Computed values

Calculations on BaGe₂S₅ (Fd-3m) with r2SCAN+rVV10 yield a bulk modulus of 34 GPa.